Computed values

Within DFT-r2SCAN, a random alloy of Ba0.762Pb0.238TiO3 (P4mm) is found to have a ΔE_mix of 2.4 meV per atom, a regular solution parameter Ω of 0.067 eV per shared site, a density of 6.40 g/cm^3 and an excess volume relative to Vegard's law of -0.7 %. Within DFT-r2SCAN, the (001) surface of ThRu2Si2 (I4/mmm, #139) is found to have a surface energy σ of 1.65 J m-2. Within DFT-r2SCAN, Sr2OsH6 (Fm-3m, #225) (remark: without LO-TO splitting) is found to have an ω_max(Γ) of 1909 cm-1. hawleyite (cadmium sulfide) was studied in r2SCAN, Reuss's bound at 300 K, where its bulk modulus in the Reuss approximation at T = 300 K from the r2SCAN meta-GGA equals 59.4 GPa. Experimentally, CdS (P63mc) has a bulk modulus of 62 GPa. Within r2SCAN+U+rVV10, Cs2RbMn2Br7 (I4/mmm, #139) is found to have an energy separation to the next valence band of the same spin of 0.00 eV. Within DFT-HSE06, the point defect Se_Mo in molybdenum sulfide selenide (P-6m2, #187) (1a (0, 0, 0)) (remark: further charges may be stable) is found to have a (0/-) level relative to the valence band maximum of 0.67 eV and a (0/-) level's depth below the conduction band minimum of 0.32 eV. MnFe7 (I4/mmm, #139) was studied in MEAM (force field), where its bulk elastic modulus equals 165 GPa. Within DFT-r2SCAN, the (010) surface of rhodium(III) sulfide (Pbcn, #60) (11.9 Å thick film) is found to have a surface ionization potential of 5.66 eV.